Simulation summary

Pm-3m NbO(100) on R-3m Ba2PCl(10-14)
functional: r2SCAN+rVV10
shortest film–substrate distance: 2.46 Å
dipole potential step across the interface: 1.05 eV

Rb8Fe2O7 (P21/c)
functional: r2SCAN+U
volume per atom: 21.6 Å³ per atom

La3Pd4Al7 (C2/m)
functional: r²SCAN
La 5d partial density of states at the Fermi level per eV per La atom: 0.70
La 4f partial density of states at the Fermi level per eV per La atom: 0.071
Pd 4d partial density of states at the Fermi level per eV per Pd atom: 0.15
Al 3p partial density of states at the Fermi level per eV per Al atom: 0.38

Sc2TiIr3 (P4/mmm)
functional: r²SCAN
reflection dip wavelength λ_dip: 480 nm
reflectance at the dip: 45 %